We ran BLYP on barium metatantalate (BaTa$_{2}$O$_{6}$) [P$\bar{3}$1m] and found that its lowest zone-center optical phonon frequency (negative if imaginary) is -33.29 cm^-1.
When ordered Si$_{0.5}$Ge$_{0.5}$ [P3m1] (ε$_{biax}$ = +3% in the (0001) plane) is calculated with PET-MAD-S 1.6 (machine-learned potential), the lowest zone-center optical phonon frequency (negative if imaginary) is 57.53 cm^-1.
Experiment gives LiTaO3 (R3c) an electronic permittivity of 4.73 (single crystal, at 500 nm, in the basal plane, square of index near 500 nm, not long-wavelength limit), a refractive index of 2.1834 (single crystal, at 600 nm) and a size of the birefringence of 0.002 (at 632.8 nm). When ferroelectric lithium metatantalate [R3c] is calculated with r2SCAN+D3(BJ)-ATM, the lowest zone-center optical phonon frequency (negative if imaginary) is 146.1 cm^-1, the average high-frequency dielectric constant is 4.637, the long-wavelength index of refraction (isotropic average) is 2.153 and the signed birefringence (n$_{ε}$ − n$_{ω}$) is 0.011.
When Sr$_{2}$PtH$_{4}$ [I4/mmm] (ε$_{biax}$ = -1% in the (001) plane) is calculated with LDA+SOC, the lowest zone-center optical phonon frequency (negative if imaginary) is 93.33 cm^-1.
We ran HSE06 on ScZr$_{4}$In [Cmmm] and found that its lowest zone-center optical phonon frequency (negative if imaginary) is 95.23 cm^-1.
We ran HSE06 on Sc3C2 [R-3c] and found that its lowest zone-center optical phonon frequency (negative if imaginary) is -295.2 cm^-1.
We ran EAM (force field) on Ta3Pd2 [I4/mmm] (-2% biaxial strain in the (001) plane) and found that its lowest zone-center optical phonon frequency (negative if imaginary) is 88.68 cm^-1.
When GaAl3N2P2 [P3m1] is calculated with r²SCAN, the lowest zone-center optical phonon frequency (negative if imaginary) is 84.90 cm^-1.
We ran r²SCAN on AuCuGa$_{2}$O$_{4}$ [P$\bar{6}$m2] and found that its lowest zone-center optical phonon frequency (negative if imaginary) is 50.44 cm^-1.
We ran PBEsol on silver zinc iodide (Ag$_{2}$ZnI$_{4}$) [I$\bar{4}$] and found that its lowest zone-center optical phonon frequency (negative if imaginary) is 31.01 cm^-1, its average high-frequency dielectric constant is 5.194, its long-wavelength index of refraction (isotropic average) is 2.279 and its signed birefringence (n$_{ε}$ − n$_{ω}$) is -0.023.
We ran PBEsol on TaNb4Ru5 [P4/m] and found that its lowest zone-center optical phonon frequency (negative if imaginary) is 65.06 cm^-1.
We ran r²SCAN on AuAg3 [I4/mmm] (-3% biaxial strain in the (001) plane, other dimensions held) and found that its lowest zone-center optical phonon frequency (negative if imaginary) is 104.0 cm^-1.
We ran MACE-MPA-0 (machine-learned potential) on A15 V$_{3}$Al and found that its lowest zone-center optical phonon frequency (negative if imaginary) is 74.62 cm^-1.
When Sr$_{2}$TlIO$_{6}$ [R3] is calculated with MACE-MPA-0 (machine-learned potential), the lowest zone-center optical phonon frequency (negative if imaginary) is 60.89 cm^-1.
We ran PET-OMAD-S (machine-learned potential) on TiTa$_{4}$ [R$\bar{3}$m] (ε$_{biax}$ = -3.6% in the (0001) plane) and found that its lowest zone-center optical phonon frequency (negative if imaginary) is 92.21 cm^-1.
When Sc$_{3}$Zn$_{2}$Ge [P$\bar{3}$m1] is calculated with PET-MAD-S 1.6 (machine-learned potential), the lowest zone-center optical phonon frequency (negative if imaginary) is 102.8 cm^-1.